{"compound": "SrPd2Bi2", "space_group": "P4/nmm", "method": "r²SCAN", "cell volume V [Å³]": 256.0, "number of atoms in the cell": 10}